Computed values

[r2SCAN] Ge3WN6 (Cm, no. 8): net magnetic moment μ = 0.00 μB per atom
[PBEsol] LaInTe (P4/nmm, no. 129): net magnetic moment μ = 0.00 μB per atom